First-principles data

Task: estimate the HSE06 hybrid DFT result for CaFGe (R-3m).
Answer: computed least direct gap 2.04 eV and computed band gap with spin-orbit coupling 1.75 eV

Task: estimate the r2SCAN meta-GGA result for AuHgMgSc (F-43m).
Answer: volume 19 Å³/atom